According to r2SCAN, Ca3In2Ga2 (C2/m) has an In 5s electron count per atom (filled states) of 1.4, a DOS-weighted average of E − E_F over occupied In 5s states of -5.26 eV, an In 5p electron count per atom (filled states) of 2.8, a DOS-weighted average of E − E_F over occupied In 5p states of -1.60 eV, a Ga 4s electron count per atom (filled states) of 1.1 and a DOS-weighted average of E − E_F over occupied Ga 4s states of -6.64 eV. According to MACE-MPA-0 (machine-learned potential), MnFeCo2Ni4 (Pmm2) (-3% biaxial strain in the (001) plane) has a mean atomic volume of 11.0 Å³ per atom. According to r2SCAN+rVV10, Cs2Sn2Sb2Te (C2/m) has a product of resistivity and electron mean free path along the least favourable axis of 352 ×10⁻¹⁶ Ω m². According to r2SCAN, La4Si2O7S3 (I41/amd) has a B/G of 2.28, a longitudinal wave velocity of 5.91 km/s, a sound velocity v_T (shear mode) of 3.11 km/s, an average elastic wave velocity v_m of 3.48 km/s, a Debye temperature (Θ_D) of 405 K and a minimum lattice thermal conductivity of 1.0 W/mK. According to r2SCAN with HSE06 band edges, Cl at the S position (Cl_{S}) in vysotskite (palladium sulfide) (Δμ at the growth limit of lowest defect ΔH_f) (remark: further charges may be stable) has a midgap formation energy of 0.07 eV. At the r2SCAN level, intermetallic CrCo2 (Cmcm) shows a rigidity modulus of 96.3 GPa, an E-modulus of 236 GPa, a Poisson's ratio ν of 0.22, a density of 8.50 g/cc, a bulk modulus of 139 GPa and an elastic anisotropy index Aᵁ of 0.60. At the r2SCAN shifted to the HSE06 gap level, metavariscite-type InPO4·2H2O shows a refractive index n for 589 nm light polarised normal to (001) of 1.57, a RI at 589 nm (along b) of 1.59 and a refractive index along the a axis at 589 nm of 1.60. At the PBEsol level, intermetallic PdAg7 (Fm-3m) shows a frequency of the lowest Γ-point optical mode (negative values denote imaginary frequencies) of 80.16 cm⁻¹. According to r2SCAN+rVV10, a (100) slab of rhodium cobalt phosphide RhCoP (P4/nmm) (d_slab = 8.7 Å) has a near-Fermi-level density of states (DOS, window half-width ≈ 0.2 eV) of 0.927 states/eV per atom. According to r2SCAN+U, the calcium lanthanum cobalt oxide CaLa2CoO6 (P21/c) has an EFG tensor eigenvalue V_zz for Ca of -0.40 ×10²¹ V/m², a Ca quadrupolar asymmetry parameter η_Q of 0.79, an unsigned quadrupole coupling constant (QCC) of Ca of 0.390 MHz, a highest-frequency Ca NQR line of 0.078 MHz, an EFG tensor eigenvalue V_zz for La of -11.8 ×10²¹ V/m² and a La quadrupolar asymmetry parameter η_Q of 0.17. At the r2SCAN+rVV10 level, the rubidium zinc scandium selenide RbZnScSe3 (Cmcm) shows a mean atomic volume of 26.0 Å³ per atom. According to PBEsol, InGa4N2As3 (R3m) ([11-20] axis strained uniaxially by +1.2%) has an average transverse strain of -0.337 %. At the HSE06 + SOC level, electrons in YSc3O6 (Ia-3) shows a S at carrier concentration 1e+18 cm⁻³ and T = 600 K of -589 μV/K, a S at carrier concentration 1e+19 cm⁻³ and T = 600 K of -391 μV/K, a S at carrier concentration 1e+20 cm⁻³ and T = 600 K of -201 μV/K and a S at carrier concentration 1e+21 cm⁻³ and T = 600 K of -59 μV/K. At the r2SCAN level, the radium zinc americium oxide RaZnAm2O5 (I4/mcm) shows an opposite-spin valence band edge below the VBM of 1.90 eV and an opposite-spin conduction band edge above the CBM of 2.26 eV. According to r2SCAN shifted to the HSE06 gap, LaBi2O4At (P4/mmm) has a theoretical absorption onset relative to the band gap of 0.56 eV, an absorption threshold for vertical transitions at α = 10 μm⁻¹ of 3.14 eV, a linear absorption coefficient (direct transitions, 589 nm) of 6.1 per μm and an ideal PCE at 0.5 μm absorber thickness (direct transitions only) of 16.8 %. At the HSE06 level, the barium copper zinc fluoride BaCuZn2F8 (P-1) shows a theoretical E_g^dir of 4.76 eV.